Simulation summary

Ni$_2$PdCuSn$_4$ (P2/m, no. 10) by PBEsol => volume of the conventional unit cell (Z = 1) 143.0 Å³
zirconium trisulfide (Cmcm, no. 63) by rev-vdW-DF2 => conventional cell volume 337.7 Å³, number of formula units Z 4
LiVO$_2$ (Cmc2$_1$, no. 36) by r2SCAN+U => unit cell volume 146.7 Å³, number of atoms in the cell 16
In3GaN4 (R3m) by PBEsol => volume of the conventional unit cell (hexagonal axes, 24 atoms) 347.4 Å³